Calculated properties

According to r²SCAN, LaY2Co4Sn2 in #12 has a mean Sn-site bond distance (CN = 5) of 2.638 Å.